DFT results

r2SCAN meta-GGA predicts that TlThF5 (P21/c, no. 14) has an electrons per atom (filled shells, Tl 6s) of 1.9, a band centre from the valence band top (filled shells, Tl 6s) of -1.49 eV, an electrons per atom (filled shells, Tl 6p) of 0.4, a band centre from the valence band top (filled shells, Tl 6p) of -2.78 eV, an electrons per atom (filled shells, Th 6d) of 1.1 and a band centre from the valence band top (filled shells, Th 6d) of -3.64 eV.
r2SCAN meta-GGA predicts that Fe5Pt4 (I4/mmm, no. 139) has a shear modulus of 64.1 GPa, a Young's modulus of 174 GPa, a Poisson ratio of 0.36, a density of 14.2 g/cm³, a hydrostatic bulk modulus of 207 GPa and a universal anisotropy index of 0.72.
r2SCAN meta-GGA predicts that La3Pt4As2 (C2/m, no. 12) has an interband ε2 (3 eV) of 11 and an interband ε2 (5 eV) of 9.1.
r2SCAN meta-GGA gives Ta5Nb2W5 (C2/m, no. 12) a colour CIELAB (L*) of 78, a colour CIELAB (a*) of 1, a colour CIELAB (b*) of 2 and a colour CIELAB (C*) of 3.
r2SCAN meta-GGA gives CrFe5 (C2/m, no. 12) a resistivity times mean free path along worst axis of 13.7 ×10⁻¹⁶ Ω m² and a spin polarisation of current of 23 %.
r2SCAN with spin–orbit coupling predicts that electrons in the conduction band of Y6MoO12 (R-3, no. 148) (remark: The electrons are so heavy that they may hop rather than move in bands, which the calculation assumes) has a highest power factor over relaxation time (300 K) of 4.5 ×10¹⁰ W/(m K² s), a highest power factor over relaxation time (600 K) of 3.3 ×10¹⁰ W/(m K² s) and a highest power factor over relaxation time (900 K) of 2.9 ×10¹⁰ W/(m K² s).
HSE06 with spin–orbit coupling predicts that holes in BaAu2(SO4)4 (C2/m, no. 12) (remark: The holes are so heavy that they may hop rather than move in bands, which the calculation assumes) has a highest power factor over relaxation time (300 K) of 7.4 ×10¹⁰ W/(m K² s), a highest power factor over relaxation time (600 K) of 6.7 ×10¹⁰ W/(m K² s) and a highest power factor over relaxation time (900 K) of 5.9 ×10¹⁰ W/(m K² s).
r2SCAN meta-GGA gives Y4Ni2C5 (Pmm2, no. 25) a mean Bader charge (Y) of 1.78 e, a mean Bader charge (Ni) of -0.29 e and a mean Bader charge (C) of -1.31 e.
r2SCAN meta-GGA predicts that ScPd7As2 (I4/mmm, no. 139) has an interband ε2 (0.5 eV) of 42, an interband ε2 (0.75 eV) of 23, an interband ε2 (1 eV) of 17, an interband ε2 (1.25 eV) of 27, an interband ε2 (1.5 eV) of 27 and an interband ε2 (2 eV) of 27.
r2SCAN meta-GGA gives CaAlGeF (P4/nmm, no. 129) a bulk over shear modulus of 1.80, a longitudinal sound speed of 5.50 km/s, a transverse sound speed of 3.11 km/s, a mean sound speed of 3.45 km/s, a Debye temperature of 393 K and a minimum lattice thermal conductivity of 0.95 W/(m K).
PET-OMat-S (machine-learned potential) predicts that Rh3Ni2Cu (P3m1, no. 156) has a bulk modulus of 202 GPa.
optPBE-vdW predicts that rock-salt ZrN (Fm-3m, no. 225) (sheared by +2.25% between the [001] and [110] axes) (remark: without LO-TO splitting) has a highest zone-center phonon of 478 cm-1.
r2SCAN meta-GGA gives Mg3Pd4Al7 (C2/m, no. 12) a width of hyperbolic range of 0.00 eV and a mean interband ε2 from 800 to 2500 nm of 58.
r2SCAN meta-GGA predicts that Ti2Ta3Nb2 (C2/m) has an elastic constant (C46) of 6.0 GPa.
r2SCAN meta-GGA gives Y2ScAlO6 (P21/c, no. 14) (at T = 600 K) a lattice thermal conductivity within one 100 nm grain (a) of 2.9 W/(m K), a lattice thermal conductivity within one 100 nm grain (b) of 2.7 W/(m K) and a lattice thermal conductivity within one 100 nm grain (c) of 2.9 W/(m K).
r2SCAN meta-GGA predicts that Sc3Zn4Si4 (Immm, no. 71) has a calculated band gap of 0.00 eV.
r2SCAN meta-GGA gives YZrCu2Ga2 (P-6m2) a resistivity times mean free path along worst axis of 23.7 ×10⁻¹⁶ Ω m² and a spin polarisation of current of -8 %.
r2SCAN meta-GGA predicts that La3BeSbS7 (P63, no. 173) (at T = 300 K) has a median free path (heat carriers) of 28 nm, a median speed (heat carriers) of 2.1 km/s and a median lifetime (heat carriers) of 11 ps.
r2SCAN+U and HSE06 predicts that Sr2NiTeO6 (I4/m, no. 87) has an electronic permittivity of 3.80, an ionic permittivity of 10.2, a refractive index of 1.95, a birefringence of 0.016, a reflectance below the gap of 0.104 and an electronic polarisability of 14.3 Å³ per formula unit.
r2SCAN meta-GGA gives Mo2CrSi (Ama2, no. 40) a resistivity times mean free path along worst axis of 11.5 ×10⁻¹⁶ Ω m².
r2SCAN meta-GGA predicts that Ti2Ni2Ga (P42/mnm) has a calculated band gap of 0.00 eV.
r2SCAN+rVV10 gives LiOH (P4/nmm, no. 129) a nearest neighbours (O–H) of 0.96 Å and a nearest neighbours (Li–O) of 1.94 Å.
r2SCAN+rVV10 with HSE06 band edges predicts that indium on the cadmium site (In_Cd) in ordered Mg0.5Cd0.5Se (P3m1, no. 156) (remark: further charges may be stable) has a unpaired electrons (charge +1) of 0.00 and a unpaired electrons (charge 0) of 1.
r2SCAN with spin–orbit coupling predicts that Cs2AgSb (Cmcm, no. 63) has a valence spin splitting of 0.00 meV, a valence spin splitting coefficient α of 0.00 eV Å, a conduction spin splitting of 0.00 meV and a conduction spin splitting coefficient α of 0.00 eV Å.
HSE06 hybrid DFT gives Zr2Fe3Ni (R-3m, no. 166) (remark: not the ground state; doubtful) a volume of 15.7 Å³/atom.
r2SCAN meta-GGA predicts that Ca3Zn8Sn3 (Immm, no. 71) has a states at Fermi level with spin-orbit coupling of 0.35 per eV per atom.
r2SCAN with HSE06 band edges gives Cr on Ga's site in GaAlN2 (P3m1) a transition level above valence band (+3/+2) of 0.00 eV, a transition level below conduction band (+3/+2) of 4.21 eV, a transition level above valence band (+2/+1) of 0.43 eV, a transition level below conduction band (+2/+1) of 3.78 eV, a transition level above valence band (+1/0) of 2.69 eV and a transition level below conduction band (+1/0) of 1.52 eV.
r2SCAN with HSE06 band edges gives interstitial N in Ca4(CN2)N2 (Pnma) a unpaired electrons (charge +2) of 1, a unpaired electrons (charge +1) of 2, a unpaired electrons (charge 0) of 1, a unpaired electrons (charge -1) of 0.00 and a unpaired electrons (charge -3) of 0.00.
HSE06 hybrid DFT gives CaAl2Si2O8 (P-3c1, no. 165) an electronic permittivity of 2.47, a refractive index of 1.57, a birefringence of 0.005, a reflectance below the gap of 0.049 and an electronic polarisability of 13.1 Å³ per formula unit. In experiments on CaAl2Si2O8 (anorthite, P-1), the refractive index is 1.585 (average index) and the size of the birefringence is 0.013 (at 589 nm, approximate value).
r2SCAN with HSE06 band edges predicts that chalcopyrite CuBS2 has a p type limit above valence band of -0.75 eV and a n type limit below conduction band of 1.49 eV.
r2SCAN+U gives NiRhF4 (P-1) an electron mass (at 29° from [11−1]) of 1.3 m_e, an electron mass (at 12° from [011]) of 3.7 m_e and an electron mass (at 11° from [1−11]) of 15 m_e.
r2SCAN+rVV10 gives the (001) surface of BaSn2S5 (Pccn) (ending in Ba over 3 S, from the bulk band edges) a surface ionization energy of 5.53 eV.